{"formula": "NbTi2Si2Ge", "sg": "P2/m, #10", "xc": "PET-MAD-S 1.6 (machine-learned potential)", "unit cell volume (Z = 1) [Å³]": 93.05, "volume per atom [Å³]": 15.51}